Calculated properties

Li3Te2 [P-3m1] by DFT (r2SCAN) => unit cell volume (5 atoms) 118.5 Å³, volume per atom 23.71 Å³
Ga2O3 [Ia-3] by DFT (r2SCAN) => unit cell volume (80 atoms) 795.2 Å³
TiCoAl [Cmcm] by MACE-MPA-0 (machine-learned potential) => unit cell volume (Z = 4) 166.2 Å³, volume per atom 13.85 Å³
Nd$_{2}$PdPb [P4$_{2}$/mnm] by DFT (r2SCAN) => unit cell volume 465.4 Å³, number of atoms in the cell 16